Simulation summary

LaLuNb2O8 (space group No. 8)
functional: DFT (LDA)
ΔHf: -3.4 eV atom⁻¹

Fr2NaCeI6 (space group No. 225)
functional: r2SCAN+U
ΔHf: -1.7 eV atom⁻¹

ZrRhZnIn (space group No. 216)
functional: DFT-r2SCAN
imaginary part of the dielectric constant due to interband transitions at 3 eV: 16
imaginary part of the dielectric constant due to interband transitions at 5 eV: 10

Sn2WMo2S10 (space group No. 1), neutral S(Mo) defect, 30-atom cell, from the pure elements
functional: DFT (LDA)
remark: doubtful: it includes the strain energy of another functional's geometry
defect formation energy: 4.6 eV